Simulation summary

| formula | space group | functional | result |
|---|---|---|---|
| Cl6KRe | F-43m | r2SCAN+rVV10 | mean Bader basin volume (K) 20.9 Å³; mean Bader basin volume (Re) 12.3 Å³; mean Bader basin volume (Cl) 29.3 Å³ |
| CdO7P2Ra | P-1 | r²SCAN | mean Bader basin volume (Ra) 27.3 Å³; mean Bader basin volume (Cd) 14.8 Å³; mean Bader basin volume (P) 2.8 Å³; mean Bader basin volume (O) 15.3 Å³ |